DFT results

Ta(100)/1L BiOCl; r2SCAN+rVV10; unrelaxed work of separation 0.834 J/m²; spacing 2.387 Å; work function of the contact 3.738 eV; change of vacuum level on adding the sheet 0.327 eV
monolayer HfSe2 on Ru(11-20); r2SCAN+rVV10; unrelaxed work of separation 2.208 J/m²; spacing 1.563 Å; work function of the contact 4.444 eV; change of vacuum level on adding the sheet 0.423 eV
NiSi$_2$(111)/1L TiS$_3$; r2SCAN+rVV10 (remark: the sheet didn't stay whole); unrelaxed work of separation 1.535 J/m²; spacing 2.279 Å; work function of the contact 4.760 eV
ZrTe$_2$/1L SnSe$_2$; r2SCAN+rVV10; unrelaxed work of separation 0.236 J/m²; spacing 3.52 Å; work function of the contact 5.03 eV; change of vacuum level on adding the sheet 0.249 eV
Os(0001)/1L arsenene; r2SCAN+rVV10; unrelaxed work of separation 1.993 J/m²; spacing 2.319 Å; work function of the contact 5.466 eV; change of vacuum level on adding the sheet -0.842 eV
Os(0001)/1L PbI$_2$; r2SCAN+rVV10 (remark: the sheet didn't stay whole); unrelaxed work of separation 1.17 J/m²; spacing 2.67 Å; work function of the contact 5.43 eV; change of vacuum level on adding the sheet -1.10 eV
Fe(110)/1L MoSSe (S side down); r2SCAN+rVV10; unrelaxed work of separation 1.660 J/m²; spacing 2.10 Å; work function of the contact 5.057 eV; change of vacuum level on adding the sheet -0.784 eV
monolayer GaSe on Sn(100); r2SCAN+rVV10; unrelaxed work of separation 0.310 J/m²; spacing 3.488 Å; work function of the contact 4.209 eV; change of vacuum level on adding the sheet 0.011 eV